Calculated properties

LiCaPuO5 [C2/c]; r2SCAN+U; net magnetic moment: 0.00 μB per formula unit
AgNi2F7 [C2/c]; PBE+U (remark: another spin order may be lower); magnetic moment per formula unit: 2.0 μB
Fe6GaSn [P-6m2]; r2SCAN (remark: another spin order may be lower); magnetic moment: 15.45 μB/formula unit
La2MoO6 [I-42m]; r2SCAN; total spin moment: 0.00 μB per formula unit